DFT results

When Se_i in ZnRh2Se4 (Fd-3m) (growth conditions giving the lowest defect formation energy) is calculated with r²SCAN with HSE06 band edges (remark: further charges may be stable), the charge-state 0 formation energy (EF at the VB maximum) is 2.65 eV and the charge-state -1 formation energy (EF at the VB maximum) is 4.86 eV.

We ran r²SCAN with HSE06 band edges on interstitial Na in NaTa3O8 (Ibam) (in the growth that favours it most) and found that its charge-state +1 formation energy (EF at the VB maximum) is -1.41 eV and its charge-state 0 formation energy (EF at the VB maximum) is 2.81 eV.

When Cl_O in TCP (Ca3(PO4)2) (R-3m) (Wyckoff site 18h, x = 0.16, y = 0.84, z = 0.57, growth conditions giving the lowest defect formation energy) is calculated with r²SCAN with HSE06 band edges, the charge-state +1 formation energy (EF at the VB maximum) is 0.18 eV, the charge-state 0 formation energy (EF at the VB maximum) is 5.64 eV and the charge-state -1 formation energy (EF at the VB maximum) is 9.88 eV.

When Co_Be in β-beryllia (growth conditions giving the lowest defect formation energy) is calculated with r²SCAN with HSE06 band edges, the charge-state -3 formation energy (EF at the VB maximum) is 24.58 eV.

We ran r²SCAN with HSE06 band edges on Ni_Zn in defect chalcopyrite zinc aluminum selenide (growth conditions giving the lowest defect formation energy) and found that its charge-state +2 formation energy (EF at the VB maximum) is 0.27 eV, its charge-state +1 formation energy (EF at the VB maximum) is -0.21 eV, its charge-state 0 formation energy (EF at the VB maximum) is 0.25 eV, its charge-state -1 formation energy (EF at the VB maximum) is 2.39 eV and its charge-state -2 formation energy (EF at the VB maximum) is 5.98 eV.

We ran r²SCAN with HSE06 band edges on v_Ge in Ga2GeSe (I-42d) (growth conditions giving the lowest defect formation energy) (remark: further charges may be stable) and found that its charge-state +2 formation energy (EF at the VB maximum) is 1.80 eV, its charge-state +1 formation energy (EF at the VB maximum) is 2.11 eV, its charge-state 0 formation energy (EF at the VB maximum) is 2.16 eV, its charge-state -1 formation energy (EF at the VB maximum) is 2.88 eV and its charge-state -2 formation energy (EF at the VB maximum) is 3.30 eV.

When Ce_Zn in Zn3SeS2 (Cc) (at (0.02, 0.24, 0.5) on Wyckoff site 4a, growth optimized to form this defect) is calculated with r²SCAN with HSE06 band edges (remark: further charges may be stable), the charge-state +2 formation energy (EF at the VB maximum) is -0.03 eV and the charge-state +1 formation energy (EF at the VB maximum) is 0.03 eV.

We ran r²SCAN+rVV10 with HSE06 band edges on v_Se in CsCdAsSe3 (P21/c) (lattice site 4e (0.21, 0.11, 0.47), growth environment where the defect forms most readily) (remark: further charges may be stable) and found that its charge-state +2 formation energy (EF at the VB maximum) is -0.13 eV, its charge-state +1 formation energy (EF at the VB maximum) is 0.43 eV and its charge-state 0 formation energy (EF at the VB maximum) is 1.36 eV.

We ran r²SCAN with HSE06 band edges on interstitial Te in Ta2O3(TeO3)2 (P21/c) (in the growth that favours it most) (remark: further charges may be stable) and found that its charge-state -1 formation energy (EF at the VB maximum) is 7.38 eV, its charge-state -2 formation energy (EF at the VB maximum) is 10.26 eV, its charge-state -3 formation energy (EF at the VB maximum) is 14.62 eV and its charge-state -4 formation energy (EF at the VB maximum) is 18.27 eV.

When H_i in La2Ag2O2TeSe (P4mm) (growth conditions giving the lowest defect formation energy) is calculated with r²SCAN with HSE06 band edges (remark: further charges may be stable), the charge-state +1 formation energy (EF at the VB maximum) is 0.80 eV and the charge-state -1 formation energy (EF at the VB maximum) is 2.95 eV.

When Eu on Sr's site in SrSiO3 (Pm-3m) (in the growth that favours it most) is calculated with r²SCAN with HSE06 band edges, the charge-state +2 formation energy (EF at the VB maximum) is -2.75 eV, the charge-state +1 formation energy (EF at the VB maximum) is -3.07 eV, the charge-state 0 formation energy (EF at the VB maximum) is 0.24 eV and the charge-state -1 formation energy (EF at the VB maximum) is 5.75 eV.

We ran r²SCAN with HSE06 band edges on v_O in BaTe2O6 (Cmcm) (Wyckoff site 16h, x = 0.24, y = 0.11, z = 0.04, growth conditions giving the lowest defect formation energy) (remark: further charges may be stable) and found that its charge-state +2 formation energy (EF at the VB maximum) is -2.16 eV, its charge-state +1 formation energy (EF at the VB maximum) is -0.47 eV, its charge-state 0 formation energy (EF at the VB maximum) is 0.86 eV, its charge-state -1 formation energy (EF at the VB maximum) is 3.48 eV and its charge-state -2 formation energy (EF at the VB maximum) is 5.11 eV.

When v_Y in Y3CuGeSe7 (P63) (growth conditions giving the lowest defect formation energy) is calculated with r²SCAN with HSE06 band edges (remark: further charges may be stable), the charge-state +3 formation energy (EF at the VB maximum) is 2.75 eV, the charge-state +1 formation energy (EF at the VB maximum) is 2.39 eV, the charge-state -1 formation energy (EF at the VB maximum) is 3.61 eV, the charge-state -2 formation energy (EF at the VB maximum) is 3.79 eV and the charge-state -3 formation energy (EF at the VB maximum) is 4.80 eV.

When S_i in Ga5As3S3 (Pmm2) (growth conditions giving the lowest defect formation energy) is calculated with r²SCAN with HSE06 band edges (remark: further charges may be stable), the charge-state 0 formation energy (EF at the VB maximum) is 2.24 eV and the charge-state -2 formation energy (EF at the VB maximum) is 5.31 eV.

We ran r²SCAN with HSE06 band edges on Cl_O in yttrium oxytungstate (Y2WO6) (P212121) (at (0.18, 0.64, 0.82) on Wyckoff site 4a, growth optimized to form this defect) (remark: further charges may be stable) and found that its charge-state +1 formation energy (EF at the VB maximum) is -2.31 eV and its charge-state 0 formation energy (EF at the VB maximum) is 1.62 eV.

We ran r²SCAN with HSE06 band edges on Rh_Ta in Sr4RhTaO8 (Cmmm) (growth conditions giving the lowest defect formation energy) and found that its charge-state -2 formation energy (EF at the VB maximum) is 2.71 eV, its charge-state -3 formation energy (EF at the VB maximum) is 5.80 eV and its charge-state -4 formation energy (EF at the VB maximum) is 9.53 eV.

We ran r²SCAN with HSE06 band edges on Mg on Mo's site in Ba2MgMoO6 (Fm-3m) (in the growth that favours it most) and found that its charge-state -4 formation energy (EF at the VB maximum) is 11.14 eV.

We ran r²SCAN with HSE06 band edges on N_S in ZnGa4As4S (R3m) (growth conditions giving the lowest defect formation energy) and found that its charge-state 0 formation energy (EF at the VB maximum) is 1.47 eV and its charge-state -1 formation energy (EF at the VB maximum) is 1.51 eV.

When As_P in In8As7P (F-43m) (growth conditions giving the lowest defect formation energy) is calculated with r²SCAN+rVV10 with HSE06 band edges, the charge-state 0 formation energy (EF at the VB maximum) is -0.05 eV.

We ran r²SCAN with HSE06 band edges on Cu_In in CuAuIn2S4 (Fmm2) (growth conditions giving the lowest defect formation energy) (remark: further charges may be stable) and found that its charge-state -1 formation energy (EF at the VB maximum) is 1.48 eV and its charge-state -2 formation energy (EF at the VB maximum) is 2.74 eV.

We ran r²SCAN+rVV10 with HSE06 band edges on Ba vacancy in Ba2TeSe2 (I4/mmm) (in the growth that favours it most) and found that its charge-state -2 formation energy (EF at the VB maximum) is 2.38 eV.

We ran r²SCAN with HSE06 band edges on Zr on La's site in La3GaO6 (Cmc21) (site 4a at 0 0.11 0, in the growth that favours it most) and found that its charge-state +1 formation energy (EF at the VB maximum) is -2.10 eV and its charge-state -1 formation energy (EF at the VB maximum) is 6.21 eV.

We ran r²SCAN with HSE06 band edges on interstitial Ti in Cu2TiSe3 (C2/m) (in the growth that favours it most) (remark: further charges may be stable) and found that its charge-state +4 formation energy (EF at the VB maximum) is 0.58 eV and its charge-state +3 formation energy (EF at the VB maximum) is 0.43 eV.

We ran r²SCAN with HSE06 band edges on Si_i in NaCa2Si3O8(OH) (P-1) (growth conditions giving the lowest defect formation energy) and found that its charge-state +4 formation energy (EF at the VB maximum) is -4.89 eV, its charge-state +2 formation energy (EF at the VB maximum) is 1.11 eV, its charge-state +1 formation energy (EF at the VB maximum) is 5.67 eV, its charge-state 0 formation energy (EF at the VB maximum) is 10.24 eV and its charge-state -1 formation energy (EF at the VB maximum) is 15.05 eV.

When Y_i in yttrium carbodiimide (Y2(CN2)3) (R-3c) (equilibrated with the crystal's decomposition phases) is calculated with r²SCAN with HSE06 band edges, the charge-state -3 formation energy (EF at the VB maximum) is 16.39 eV.

When v_Al in GaAlSb2 (I-42d) (growth conditions giving the lowest defect formation energy) is calculated with r²SCAN+rVV10 with HSE06 band edges (remark: further charges may be stable), the charge-state +1 formation energy (EF at the VB maximum) is 2.44 eV, the charge-state -1 formation energy (EF at the VB maximum) is 2.71 eV and the charge-state -2 formation energy (EF at the VB maximum) is 3.14 eV.

When interstitial As in InAsSe3 (C2/m) (in the growth that favours it most) is calculated with r²SCAN+rVV10 with HSE06 band edges (remark: further charges may be stable), the charge-state +2 formation energy (EF at the VB maximum) is 0.56 eV, the charge-state +1 formation energy (EF at the VB maximum) is -0.31 eV and the charge-state 0 formation energy (EF at the VB maximum) is 0.52 eV.

When N_O in dolomite-type MgSn(BO3)2 (growth conditions giving the lowest defect formation energy) is calculated with r²SCAN with HSE06 band edges, the charge-state +3 formation energy (EF at the VB maximum) is 0.02 eV, the charge-state +2 formation energy (EF at the VB maximum) is 0.31 eV, the charge-state +1 formation energy (EF at the VB maximum) is 1.40 eV, the charge-state 0 formation energy (EF at the VB maximum) is 2.84 eV and the charge-state -1 formation energy (EF at the VB maximum) is 6.15 eV.

When Al_Sn in Cd2Sn2AsP3 (C2) (growth conditions giving the lowest defect formation energy) is calculated with r²SCAN+rVV10 with HSE06 band edges, the charge-state 0 formation energy (EF at the VB maximum) is 0.87 eV and the charge-state -1 formation energy (EF at the VB maximum) is 0.90 eV.

We ran r²SCAN+rVV10 with HSE06 band edges on O_N in C6H3N2SBr (P-1) (2i, frac. coords. 0.31 0.73 0.94, atomic μ fixed by the host's decomposition phases) (remark: further charges may be stable) and found that its charge-state +1 formation energy (EF at the VB maximum) is 0.28 eV, its charge-state 0 formation energy (EF at the VB maximum) is 1.32 eV and its charge-state -1 formation energy (EF at the VB maximum) is 5.15 eV.

We ran r²SCAN with HSE06 band edges on H_i in strontium titanium oxide (SrTiO3) (R-3c) (growth conditions giving the lowest defect formation energy) (remark: By its imaginary polar vibration the perfect crystal would distort at 0 K, and these numbers are for the undistorted form) and found that its charge-state +1 formation energy (EF at the VB maximum) is -1.22 eV and its charge-state 0 formation energy (EF at the VB maximum) is 2.18 eV.

We ran r²SCAN+rVV10 with HSE06 band edges on Sb_Te in ScSiTe3 (P-31m) (growth conditions giving the lowest defect formation energy) and found that its charge-state 0 formation energy (EF at the VB maximum) is 1.51 eV and its charge-state -1 formation energy (EF at the VB maximum) is 2.16 eV.